DFT results

With r2SCAN+rVV10, we obtain for ordered Sn$_{0.5}$Si$_{0.5}$ in F-43m a magnetic moment of 0.00 μB/atom.
With DFT-PBEsol, we obtain for La2Zn3Al5 in P4mm a magnetic moment of 0.00 μB/atom.
With DFT-PBEsol, we obtain for PdNi$_{2}$Ga in P4/mmm a magnetic moment of 0.19 μB/atom.
Calculations on Li$_{2}$MgMn$_{2}$O$_{6}$ in C222$_{1}$ with DFT-r2SCAN (remark: the magnetic order is undecided) yield a magnetic moment of 0.00 μB/atom.
With DFT-r2SCAN, we obtain for TiFeRuRh in F-43m a magnetic moment of 1.19 μB/atom.
Calculations on Ba$_{3}$MnS$_{5}$ in I4/mcm with r2SCAN+rVV10 yield a magnetic moment of 0.00 μB/atom.
With DFT-r2SCAN, we obtain for Zr$_{3}$Au$_{2}$Zn$_{4}$ in C2/m a magnetic moment of 0.00 μB/atom.
Calculations on SrCoIn$_{6}$ in P4/mmm with DFT-r2SCAN yield a magnetic moment of 0.00 μB/atom.